Calculated properties

crystal	space group	case	method	remark	result
RbTlWS4	P21/m	-	r2SCAN+rVV10	-	energy above the hull (EAH) 19 meV/atom; atomisation energy per atom 4.27 eV atom⁻¹; mass per unit volume 4.83 g/cc; E_form (SOC) -0.826 eV atom⁻¹
TaVIr2	P4/mmm	3 + 3 superlattice	DFT-r2SCAN	-	atomic volume 14.8 Å3/atom
Ba3Rh3Sn	Cmcm	-	DFT-r2SCAN	-	Sn 5p PDOS per atom integrated over occupied states 3.1; centroid of the occupied Sn 5p PDOS (EF = 0) -2.59 eV
rutile ZnF₂	P4₂/mnm	-	DFT-r2SCAN	-	electron Fröhlich parameter αe 3.11; polaron binding energy for electrons 167 meV; polaron-renormalized electron effective mass 0.87 m₀; valence-band Fröhlich constant 8.15; mean longitudinal optical phonon energy 51 meV
Ca1 Ge1 Pd3	P4mm	-	DFT-r2SCAN	-	shear elastic modulus 38.1 GPa; modulus of elasticity 102 GPa; Poisson's ratio (μ) 0.34; mass per unit volume 7.74 g/cc; incompressibility K 105 GPa; AU 0.20
YCuSbO	P4/nmm	-	DFT-HSE06	-	calculated bandgap energy 0.00 eV
Ag4 P3 Se4	P1̄	-	DFT-r2SCAN	-	bulk-to-shear modulus ratio 2.08; longitudinal wave speed cL 3.03 km s⁻¹; transverse sound velocity 1.64 km s⁻¹; mean sound velocity vm 1.83 km s⁻¹; Debye temperature (ΘD) 190 K; κph,min 0.43 W/(m K)
Na₂LiP₃O₉·4H₂O	P1̄	-	DFT-r2SCAN	-	electron effective mass along an axis tilted 19 degrees from [101̄] 0.55 m₀; me* at 8° from b 0.56 m₀; electron effective mass along an axis tilted 13 degrees from [101] 0.58 m₀
film of orthorhombic ScGe(111) on half-Heusler HoNiSb(110)	-	-	r2SCAN+rVV10 with HSE06 band edges	this method failed a lab check: a barrier's change between two metals on one substrate; 4f levels left out	electron Schottky barrier 0.184 eV; hole Schottky barrier 0.230 eV
Ag3 Al3 Sc1 Zr2	Amm2	-	PET-MAD-S 1.6 (machine-learned potential)	without LO-TO splitting	highest-frequency Γ mode without LO–TO splitting 310 cm-1
zinc-blende GaN	F-43m	Fe on Ga's site, in the growth that favours it most	r2SCAN with HSE06 band edges	-	energy of formation for net charge +3 with the electron chemical potential at the VBM 1.14 eV; energy of formation for net charge +2 with the electron chemical potential at the VBM 0.72 eV; energy of formation for net charge +1 with the electron chemical potential at the VBM 0.78 eV; energy of formation for net charge 0 with the electron chemical potential at the VBM 1.45 eV; energy of formation for net charge -1 with the electron chemical potential at the VBM 4.50 eV
RhRuF6	R-3	-	DFT-r2SCAN	-	vibrational Helmholtz free energy at 50 K 60 meV/atom; vibrational Helmholtz free energy at 100 K 58 meV/atom; vibrational Helmholtz free energy at 200 K 49 meV/atom; vibrational Helmholtz free energy at 298 K 31 meV/atom; vibrational Helmholtz free energy at 600 K -59 meV/atom; vibrational Helmholtz free energy at 1000 K -236 meV/atom